We ran GW (G₀W₀@PBE) on antifluorite Na2Se (under uniaxial strain of -1.5% in the [001] direction) and found that its calculated smallest direct gap is 3.639 eV.